crystal  symmetry  functional  result
orthorhombic CrSI  Pmmn  r2SCAN+rVV10  E_exf 15.6 meV/Å^2; layer exfoliation energy (ΔE_exf) 45 meV per atom; single-layer ionization energy (IE) 6.01 eV
BaSrPdZn  R3m  r2SCAN+rVV10  E_exf 40.7 meV/Å^2; layer exfoliation energy (ΔE_exf) 175 meV per atom; interlayer binding energy for an energetically more favourable stacking 41.1 meV/Å^2; single-layer electronic density of states at the Fermi energy 0.78 per eV per atom; vacuum level difference between the two sides of the monolayer 0.10 eV
orthorhombic VNiTe5  Cmcm  r2SCAN+rVV10  E_exf 25.6 meV/Å^2; layer exfoliation energy (ΔE_exf) 100 meV per atom; single-layer electronic density of states at the Fermi energy 0.28 per eV per atom; monolayer work function 4.82 eV; monolayer thickness between outermost atomic centers 4.34 Å
trigonal ordered CaBr1.5Cl0.5  P-3m1  r2SCAN+rVV10  E_exf 9.5 meV/Å^2; layer exfoliation energy (ΔE_exf) 48 meV per atom; interlayer binding energy for an energetically more favourable stacking 9.7 meV/Å^2; single-layer ionization energy (IE) 8.06 eV; 1L electron affinity 2.41 eV